Simulation summary

We ran PBEsol on Ba4SbBiO [I4mm] and found that its unit cell volume is 501.3 Å³ and its number of atoms in the cell is 14.

We ran r2SCAN on W2MnB2 [Immm] and found that its volume of the unit cell (10 atoms) is 105.2 Å³.